Computed values

Compound & Space group & Functional & Result \\
\hline
CsCuNpS3 & Cmcm & r2SCAN+rVV10 & u$_{rms}$(Cs) along a at 298 K 0.122 Å; b-axis RMS displacement of Cs at 298 K 0.118 Å; Cs c-axis RMS displacement at 298 K 0.152 Å; u$_{rms}$(Cu) along a at 298 K 0.112 Å; b-axis RMS displacement of Cu at 298 K 0.127 Å; Cu c-axis RMS displacement at 298 K 0.092 Å \\
Mn$_2$ZrSnO$_6$ & R3 & r2SCAN+U & Mn c-axis RMS displacement at 298 K 0.090 Å; u$_{rms}$,⊥c(Mn, 298 K) 0.075 Å; Zr c-axis RMS displacement at 298 K 0.061 Å; u$_{rms}$,⊥c(Zr, 298 K) 0.060 Å; Sn c-axis RMS displacement at 298 K 0.058 Å; u$_{rms}$,⊥c(Sn, 298 K) 0.055 Å \\
GaCr$_3$TiSe$_8$ & R3m & DFT (r2SCAN) & Ga c-axis RMS displacement at 298 K 0.087 Å; u$_{rms}$,⊥c(Ga, 298 K) 0.087 Å; Cr c-axis RMS displacement at 298 K 0.086 Å; u$_{rms}$,⊥c(Cr, 298 K) 0.084 Å; Ti c-axis RMS displacement at 298 K 0.081 Å; u$_{rms}$,⊥c(Ti, 298 K) 0.098 Å \\
Ba$_3$Bi$_2$(PO$_4$)$_4$ & C2/c & DFT (r2SCAN) & u$_{rms}$(P) along a at 298 K 0.097 Å; b-axis RMS displacement of P at 298 K 0.081 Å; P c-axis RMS displacement at 298 K 0.086 Å; u$_{rms}$(O) along a at 298 K 0.127 Å; b-axis RMS displacement of O at 298 K 0.111 Å; O c-axis RMS displacement at 298 K 0.121 Å \\
RbHoS$_2$ & R-3m & r2SCAN+rVV10 & Rb c-axis RMS displacement at 298 K 0.106 Å; u$_{rms}$,⊥c(Rb, 298 K) 0.126 Å; Ho c-axis RMS displacement at 298 K 0.091 Å; u$_{rms}$,⊥c(Ho, 298 K) 0.081 Å; S c-axis RMS displacement at 298 K 0.091 Å; u$_{rms}$,⊥c(S, 298 K) 0.090 Å \\
SrCaSn$_2$O$_6$ & Pmc2$_1$ & DFT (r2SCAN) & u$_{rms}$(Sr) along a at 298 K 0.076 Å; b-axis RMS displacement of Sr at 298 K 0.076 Å; Sr c-axis RMS displacement at 298 K 0.078 Å; u$_{rms}$(Ca) along a at 298 K 0.092 Å; b-axis RMS displacement of Ca at 298 K 0.085 Å; Ca c-axis RMS displacement at 298 K 0.083 Å \\
Gd$_2$SCl$_4$ & C2/c & DFT (r2SCAN) & u$_{rms}$(Cl) along a at 298 K 0.126 Å; b-axis RMS displacement of Cl at 298 K 0.126 Å; Cl c-axis RMS displacement at 298 K 0.117 Å \\
ZnRhF7 & Imma & DFT (r2SCAN) & u$_{rms}$(F) along a at 298 K 0.150 Å; b-axis RMS displacement of F at 298 K 0.168 Å; F c-axis RMS displacement at 298 K 0.176 Å \\
NiCr$_2$S$_4$ & C2/m & DFT (r2SCAN) & u$_{rms}$(S) along a at 298 K 0.079 Å; b-axis RMS displacement of S at 298 K 0.075 Å; S c-axis RMS displacement at 298 K 0.073 Å \\
NiSbF5 & P-1 & r2SCAN+U & u$_{rms}$(Ni) along a at 298 K 0.104 Å; b-axis RMS displacement of Ni at 298 K 0.094 Å; Ni c-axis RMS displacement at 298 K 0.098 Å; u$_{rms}$(Sb) along a at 298 K 0.112 Å; b-axis RMS displacement of Sb at 298 K 0.135 Å; Sb c-axis RMS displacement at 298 K 0.110 Å \\
Mg14MnVO16 & P4/mmm & r2SCAN+U & O c-axis RMS displacement at 298 K 0.064 Å; u$_{rms}$,⊥c(O, 298 K) 0.064 Å \\
BaAg6O4 & Pnna & DFT (r2SCAN) & u$_{rms}$(Ag) along a at 298 K 0.158 Å; b-axis RMS displacement of Ag at 298 K 0.152 Å; Ag c-axis RMS displacement at 298 K 0.143 Å; u$_{rms}$(Ba) along a at 298 K 0.117 Å; b-axis RMS displacement of Ba at 298 K 0.112 Å; Ba c-axis RMS displacement at 298 K 0.127 Å \\